With r2SCAN+rVV10, we obtain for rhombohedral KErIn2I6 [R3, no. 146] a DOS effective mass md* of the conduction band of 4.6 m0, an effective density of states for electrons at T = 300 K of 2.5e+20 cm^-3, a ΔE to next CB of 0.00 eV, a mh* of 1.2 m0, a DOS effective mass m*_DOS (holes) of 1.3 m0 and a 300 K effective density of valence-band states NV of 3.6e+19 cm^-3.
Calculations on InS(010)/CuPN2(100) with r2SCAN+rVV10 yield a shortest film–substrate distance of 2.12 Å and an interface dipole Δ of 1.07 eV.
With r2SCAN with HSE06 band edges, we obtain for Co at the Al position in tetragonal AgCd2AlO4 [I-42m, no. 121] a free-to-bound emission linewidth at 300 K (hole capture in charge state 0) of 0.43 eV.
Calculations on γ-BaAlF5 [P21] with r2SCAN meta-GGA (remark: signs depend on the cell's orientation) yield a second-order non-linear optical coefficient d22 of 0.40 pm/V, a second-order non-linear optical coefficient d16 of -0.18 pm/V, a second-order non-linear optical coefficient d23 of 0.15 pm/V and a second-order non-linear optical coefficient d14 of 0.03 pm/V.
With HSE06 with spin–orbit coupling, we obtain for p-type conduction in wurtz-stannite Li2CdSiS4 a thermoelectric power at 300 K and a carrier density of 1e+18 cm⁻³ of 616 μV/K, a thermoelectric power at 300 K and a carrier density of 1e+19 cm⁻³ of 419 μV/K, a thermoelectric power at 300 K and a carrier density of 1e+20 cm⁻³ of 229 μV/K and a thermoelectric power at 300 K and a carrier density of 1e+21 cm⁻³ of 65 μV/K.
Calculations on Mn at the Dy position in rhombohedral RbDyO2 [R-3m, no. 166] with r2SCAN with HSE06 band edges yield a spectral width of the emission at T = 300 K (e⁻ capture, initial q = +1) of 0.79 eV.
Calculations on the 193Ir Mössbauer spectrum of tetragonal Sc3NiIr2 [P4/mmm, no. 123] with r2SCAN meta-GGA yield an Ir isomer shift relative to Ir metal of 1.30 mm/s.
With r2SCAN meta-GGA, we obtain for tetragonal Ca3NbPd12 [P4/mmm, no. 123] a resistivity × MFP, worst axis of 23.8 ×10⁻¹⁶ Ω m².